DFT results

Mn6FeIrGe (Pmn21) by r2SCAN meta-GGA -> volume of the conventional unit cell 245.5 Å³, number of atoms in the cell 18, volume per atom 13.64 Å³
Rb$_2$Au(HF$_2$)F$_4$ (#139) by r2SCAN meta-GGA -> volume of the conventional unit cell 321.0 Å³, number of formula units Z 2, volume per atom 16.05 Å³
IrCo$_2$CuGa$_4$ (#166) by MACE-MPA-0 (machine-learned potential) -> volume of the unit cell (hexagonal axes, Z = 3) 311.6 Å³
FeInGa$_2$ (#14) by r2SCAN+rVV10 -> cell volume 272.3 Å³, number of formula units Z 4, volume per atom 17.02 Å³